First-principles data

[PET-OMat-S (machine-learned potential)] Ti₄WC₅ (R3̄m, #166): unit-cell volume (hexagonal axes) = 307.3 Å³, number of atoms in the cell = 30
[r2SCAN+rVV10] TeSeO4 (Cc): unit cell volume (24 atoms) = 376.6 Å³, volume per atom = 15.69 Å³
[PET-OMAD-S (machine-learned potential)] Li₄SrSb₂ (R3̄m, #166): volume of the conventional unit cell (hexagonal axes) = 471.0 Å³, number of formula units Z = 3, volume per atom = 22.43 Å³
[DFT (PBE)] RbNaSe (F4̄3m, #216): unit cell volume (12 atoms) = 440.0 Å³
[HSE06 hybrid DFT] Mg3TaAu4 (P4/mmm): volume of the unit cell = 139.7 Å³, number of atoms in the cell = 8, volume per atom = 17.46 Å³
[r2SCAN meta-GGA] Rb₂Pb(CO₃)₂ (R3̄m, #166): cell volume V (hexagonal axes, Z = 3) = 532.0 Å³
[r2SCAN+rVV10] Cs₃Ag₃As₂ (R3̄m, #166): cell volume V (hexagonal axes, 24 atoms) = 771.1 Å³
[PET-OMat-S+D3(BJ) (machine-learned potential)] MgSiN2 (R3m): cell volume (hexagonal axes, 12 atoms) = 129.4 Å³
[PET-MAD-S 1.6 (machine-learned potential)] BaSrMgH₆ (P3m1, #156): cell volume (9 atoms) = 118.2 Å³
[DFT (PBEsol)] BaSr₃Mg₄Bi₄S₂ (Amm2, #38): unit cell volume = 821.3 Å³, number of formula units Z = 2
[DFT (PBEsol)] MgCu₂SiSe₄ (Pmn2₁, #31): volume of the conventional unit cell = 345.2 Å³, number of atoms in the cell = 16, volume per atom = 21.58 Å³
[rev-vdW-DF2] Cs₄Br₃F₂ (P1̄, #2): volume of the unit cell (9 atoms) = 307.3 Å³
[r2SCAN meta-GGA] Cu₁₀In₇ (C2/m, #12): unit cell volume = 1095 Å³, number of atoms in the cell = 68
[r2SCAN meta-GGA] Mg₂FeTi₃N₆ (P2₁/m, #11): cell volume = 232.1 Å³, number of formula units Z = 2, volume per atom = 9.670 Å³
[r2SCAN meta-GGA] MgCd₂Te₃ (Cc, #9): conventional cell volume (Z = 4) = 833.1 Å³, volume per atom = 34.71 Å³
[r2SCAN meta-GGA] HgS (P6₃mc, #186): cell volume V (20 atoms) = 521.0 Å³
[DFT-LDA] CaIn₂O₄ (P2₁/m, #11): volume of the unit cell (Z = 2) = 193.1 Å³
[HSE06 hybrid DFT] MgAl2O4 (R3m): volume of the conventional unit cell (hexagonal axes) = 1580 Å³, number of formula units Z = 24
[r2SCAN meta-GGA] Hf3Ru2Pd (P4/mmm): volume of the conventional unit cell = 103.8 Å³, number of formula units Z = 1
[DFT (PBEsol)] Y₃PtAu₂In₃ (P6̄2m, #189): volume of the conventional unit cell (Z = 1) = 196.0 Å³
[BLYP+D3] Cs₃SnPb₂I₉ (P3̄m1, #164): cell volume V = 754.4 Å³, number of formula units Z = 1
[r2SCAN+U] La3Ga2CrO9 (C2): conventional cell volume = 707.4 Å³, number of atoms in the cell = 60, volume per atom = 11.79 Å³
[PBE+U] EuMnSe₂ (Pnma, #62): conventional cell volume (16 atoms) = 467.2 Å³
[PBE+D3(BJ)] HfTe₂ (P3̄m1, #164): cell volume V = 85.65 Å³, number of atoms in the cell = 3